Computed values

When BeZnSeTe [R3m] (+3% uniaxial strain along [1-100]) is calculated with r2SCAN, the mean atomic volume is 23.0 Å³/atom.